| formula | space group | system | functional | result |
|---|---|---|---|---|
| BiFr2I6In | Fm-3m | - | r2SCAN+SOC | band gap Eg including spin-orbit coupling (r2SCAN) 0.26 eV |
| AsSeTh | P4/nmm | - | r2SCAN | density of states at the Fermi energy 0.32 per eV per atom |
| MoN36W17Zn18 | P-6m2 | - | r2SCAN | bulk modulus K 289 GPa |
| Ni3SnSe4 | C2 | - | r2SCAN | net spin moment 0.00 Bohr magnetons per atom |
| Mg2ScPd2 | C2/m | -0.8% uniaxial strain along [001] | MS-B86bl | theoretical band gap 0.00 eV |
| Ba2SeH2 | P-3m1 | at 8 GPa | DD-r2SCANH | theoretical lowest direct bandgap 3.493 eV |
| Ag2CaCuF6 | P21/c | - | r2SCAN+U | copper electric field gradient (Vzz) -26.0 ×10²¹ V/m²; EFG asymmetry parameter η at the Cu site 0.03; magnitude of the Cu quadrupole coupling constant 139 MHz; position of the highest-frequency peak in the copper NQR spectrum 69.3 MHz |
| Ga4GeMg5 | P4/mmm | - | r2SCAN | Ga 4s partial density of states at the Fermi level per eV per Ga atom 0.088; Ga 4p partial density of states at the Fermi level per eV per Ga atom 0.39; Ge 4s partial density of states at the Fermi level per eV per Ge atom 0.060; Ge 4p partial density of states at the Fermi level per eV per Ge atom 0.45 |